Calculated properties

forsterite (Mg2SiO4) (space group Pnma); r2SCAN+rVV10; unit cell volume (Z = 4): 286.7 Å³
Pt2YCa (space group Amm2); PET-MAD-S 1.6 (machine-learned potential); unit cell volume: 179.1 Å³; number of formula units Z: 2
Ti3Si (space group Pm-3n); DFT (r2SCAN); unit cell volume: 123.9 Å³; number of formula units Z: 2
BiSbSeTe2 (space group R3m); PET-OMat-S+D3(BJ) (machine-learned potential); cell volume (hexagonal axes): 465.8 Å³; number of atoms in the cell: 15